{"formula": "ZnGa2O2", "sg": "P21/m", "xc": "r2SCAN+rVV10", "cell volume (Z = 12) [Å³]": 762.6, "volume per atom [Å³]": 12.71}
{"formula": "AgCuHgSnSe4", "sg": "I-4", "xc": "PET-OMAD-S (machine-learned potential)", "unit-cell volume [Å³]": 410.2, "number of formula units Z": 2, "volume per atom [Å³]": 25.64}
{"formula": "Cs2NiF6", "sg": "Fm-3m", "xc": "vdW-DF-cx", "cell volume (Z = 4) [Å³]": 691.1}
{"formula": "SbScSe2Te", "sg": "R3m", "xc": "PET-OMAD-S+D3(BJ) (machine-learned potential)", "unit-cell volume (hexagonal axes) [Å³]": 369.4, "number of atoms in the cell": 15}